Computed values

r2SCAN+rVV10 predicts that K2TbPuTe4 in P2/m, No. 10 has a closest Tb–Te contact distance of 3.10 Å, a closest Pu–Te contact distance of 3.15 Å and a closest K–Te contact distance of 3.47 Å.

DFT-HSE06 gives a chemically disordered alloy of Sr0.333Ca2.667SiO in Pnma, No. 62 (remark: The cell didn't keep the structure that is given, since the atoms of one kind of site moved 0.18 Å together, so its values are those of a distorted form) a calculated VBM–CBM gap of 0.6 eV.

DFT-r2SCAN predicts that moganite-type AlPO4 in P2/c (at 600 K) has a cutoff frequency for 50% of the phonon heat transport of 62 cm-1.

r2SCAN+U predicts that Ce6TaO12 in R-3 has a Ce 5d projected DOS at the Fermi level (states/eV per Ce atom) of 0.014, a Ce 4f projected DOS at the Fermi level (states/eV per Ce atom) of 2.91, a Ta 5d projected DOS at the Fermi level (states/eV per Ta atom) of 0.024 and an O 2p projected DOS at the Fermi level (states/eV per O atom) of 0.017.

AM05 gives Mg3Au2Ag in P4/mmm a mean atomic volume of 17 Å³/atom.

DFT-PBEsol predicts that ScCoRhSi2 in I-4m2 has a C33 of 308.9 GPa, a C44 of 84.68 GPa, a Poisson's ratio (Hill) of 0.282, a longitudinal acoustic velocity (polycrystalline average) of 6.903 km/s, a transverse elastic wave velocity in the polycrystal of 3.802 km/s and a ΘD (elastic) of 520.1 K.

r2SCAN+U gives Na2MnOsO6 in I4/m, No. 87 a plasma energy of 2.94 eV, an RMS Fermi velocity of 3.82 ×10⁵ m/s, a ρ0 × λ of 23.0 ×10⁻¹⁶ Ω m², an ωp,min of 2.39 eV, a largest intraband plasma frequency of 3.17 eV and an electrical resistivity times electron mean free path (ρ·λ) for transport along the best axis of 20.6 ×10⁻¹⁶ Ω m².

DFT-r2SCAN predicts that TiTa2Sn in P4/mmm, No. 123 has a 450 nm reflectance of 53 %, a 550 nm reflectance of 53 %, a 633 nm reflectance of 59 % and a 650 nm reflectance of 58 %.

r2SCAN+rVV10 predicts that RbYbS2 in R-3m has an E_form of -1.9 eV atom⁻¹.

HSE06+SOC predicts that mobile holes (h⁺) in WSe2 in P63mc, No. 186 has a Seebeck coefficient S at T = 900 K and doping concentration 1e+18 cm⁻³ of 666 μV K⁻¹, a Seebeck coefficient S at T = 900 K and doping concentration 1e+19 cm⁻³ of 469 μV K⁻¹, a Seebeck coefficient S at T = 900 K and doping concentration 1e+20 cm⁻³ of 273 μV K⁻¹ and a Seebeck coefficient S at T = 900 K and doping concentration 1e+21 cm⁻³ of 97 μV K⁻¹.

r2SCAN+rVV10 predicts that HfS3 in Cmcm (remark: elastically unstable) has a D_calc of 5.47 g/cc. As measured, HfS3 (P21/m) has a density of 5.7 g/cm³.

DFT-HSE06 gives a tellurium vacancy in AgAlTeSe in I212121, No. 24 a transition level ε(2+/0) measured from the VBM of 0.70 eV, a transition level ε(2+/0) measured down from the CBM of 1.37 eV, an acceptor ionization energy (0/-) of 1.45 eV, a transition level ε(0/-) measured down from the CBM of 0.62 eV, a transition level ε(-/2-) measured from the VBM of 1.48 eV and a transition level ε(-/2-) measured down from the CBM of 0.58 eV.

r2SCAN+U predicts that Ac3Ga2CrO9 in P-3m1, No. 164 has a total magnetic moment per atom of 0.0 μ_B/atom.

r2SCAN+rVV10 with HSE06 band edges predicts that a sodium-on-praseodymium antisite in NaPrTe2 in Fd-3m, No. 227 (remark: further charges may be stable) has a number of unpaired non-4f electrons (q = 0) of 0.00, a number of unpaired non-4f electrons (q = -1) of 1 and a number of unpaired non-4f electrons (q = -2) of 0.00.

DFT-HSE06 gives Li4Pt3O8 in R-3m, No. 166 a calculated VBM–CBM gap of 3.2 eV.

r2SCAN+rVV10 predicts that a film of hexagonal Re (10-10) on monoclinic CuNbO3 (021) (remark: this method failed a lab check: work of separation) has a work of separation W_sep of 1.97 J m-2.

r2SCAN+SOC gives V6CrMn in Amm2 a net spin magnetization of 0.18 T.

r2SCAN+rVV10 predicts that BaAg2RuBr8 in P-1, No. 2 has a Br 4p orbital occupancy per atom of 5.4 and a centre of gravity of the occupied Br 4p states with respect to the top of the valence band of -2.47 eV.

DFT-r2SCAN gives YSc3O8 in Cm, No. 8 (-1.6% biaxial strain parallel to (010)) a lowest q = 0 optical phonon frequency ν_opt (minus sign if imaginary) of 157.9 cm-1, an average high-frequency dielectric constant of 4.341 and a mean long-wavelength refractive index of 2.083.

DFT-r2SCAN gives Mn2CoZnN in P4/mmm, No. 123 a DOS(EF) of 0.34 per eV per atom.

DFT-r2SCAN gives KNaO in P4/nmm, No. 129 (at 300 kelvin) a frequency ω at which the normalized cumulative κL of 100 nm grains reaches 50% of 125 cm-1 and a frequency ω at which the normalized cumulative κL of 100 nm grains reaches 90% of 292 cm-1.

DFT-r2SCAN gives PdPtS2 in Pmmm, No. 47 an electric field gradient (EFG) Vzz at sulfur nuclei of -3.11 ×10²¹ V/m², an asymmetry parameter of the electric field gradient at S of 0.99, an absolute value of the nuclear quadrupole coupling constant of sulfur of 5.21 MHz and a highest ν_NQR(S) of 3.00 MHz.

DFT-r2SCAN gives FeCo2 in C2/m, No. 12 an elastic constant C11 of 320 GPa, an elastic constant C12 of 150 GPa, an elastic constant C13 of 123 GPa, an elastic constant C22 of 302 GPa, an elastic constant C23 of 152 GPa and an elastic constant C33 of 329 GPa.

DFT-r2SCAN gives ordered LiZrIrSn0.5Ge0.5 in P-4m2, No. 115 a convex hull distance ΔE_hull of 0.0 meV per atom, a crystal binding energy relative to isolated atoms of 5.32 eV atom⁻¹, a D_calc of 9.97 g/cc and a formation enthalpy with spin-orbit coupling of -0.824 eV atom⁻¹.

DFT-r2SCAN predicts that Sr2MgIn in Fm-3m, No. 225 has an interband ε2 at 3 eV of 4.8 and an interband ε2 at 5 eV of 2.1.

DFT-r2SCAN predicts that La2HfN2Te2 in I4/mmm has an electron effective mass of 0.36 m_e.

DFT-PBEsol gives MgAuZn2 in P63mc, No. 186 a K0 of 91 GPa.

HSE06+SOC gives Ag2CdSnTe3S in Cm, No. 8 an undoped electrical conductivity over relaxation time at room temperature of 1.4e-05 ×10¹⁸ per Ω m s, an undoped electrical conductivity over relaxation time at 600 K of 0.010 ×10¹⁸ per Ω m s and an undoped electrical conductivity over relaxation time at 900 K of 0.13 ×10¹⁸ per Ω m s.

r2SCAN+SOC gives the (101) face of Pd3ZnIn2 in P4/mmm, No. 123 (12.0 Å thick) a workfunction of 4.3 eV.

DFT-r2SCAN predicts that CaCN2 in R-3m, No. 166 has an average self-force constant of Ca of 124 N/m, an average self-force constant of C of 873 N/m and an average self-force constant of N of 493 N/m.

r2SCAN+rVV10 predicts that SrCa2Zn2Si2 in R-3m, No. 166 has a vertical distance between the top and bottom atoms of a layer of 8.39 Å, a relaxation strain of the exfoliated layer of 0.3 %, a bulk interlayer spacing of 11.96 Å and a shortest interlayer contact of 4.19 Å.

r2SCAN with HSE06 band edges gives a carbon atom occupying an oxygen lattice site in PdSO4 in C2/c, No. 15 (Wyckoff site 8f, x = 0.17, y = 0.06, z = 0.79) (remark: further charges may be stable) a zero-phonon line energy E_ZPL for capture of an electron by the defect with charge +1 of 2.23 eV, a reorganization energy for electron capture by the q = +1 defect of 0.54 eV, a mean phonon energy Eph for capture of an electron by the +1 charge state of 74 meV, a lower-bound Huang-Rhys factor for capture of an electron by the defect with charge +1 of 7.2, a configuration-coordinate crossing-point barrier for electron capture by the +1 charge state of 1.33 eV and a peak emission energy Eem for electron capture at charge +1 (if radiative) of 1.69 eV.